{"compound": "Na2PdCl6", "space_group": "R-3", "system": "sheet, 2 layers", "method": "SevenNet-0+D3(BJ) (machine-learned potential)", "cleavage energy [J/m2]": 0.29}
{"compound": "hafnium tin sulfide Hf₂SnS₆", "space_group": "#162", "system": "free-standing 2D crystal, 2-layer", "method": "PET-OMat-S+D3(BJ) (machine-learned potential)", "cleavage energy [J/m2]": 0.38}
{"compound": "In₃Ga₅Se₄S₄", "space_group": "#6", "system": "free-standing 2D crystal, 2-layer", "method": "r²SCAN+D3(BJ)", "cleavage energy [J/m2]": 0.26}
{"compound": "Bi2O2ClBr", "space_group": "P4mm", "system": "sheet, 2 layers", "method": "r²SCAN+rVV10", "cleavage energy [J/m2]": 0.37}